{"compound": "YBi(PO₄)₂", "space_group": "I4̄m2, no. 119", "method": "r2SCAN", "Y root mean square displacement (1D RMSD) at 298 K [Å]": 0.070, "Bi root mean square displacement (1D RMSD) at 298 K [Å]": 0.072, "P root mean square displacement (1D RMSD) at 298 K [Å]": 0.066, "O root mean square displacement (1D RMSD) at 298 K [Å]": 0.090}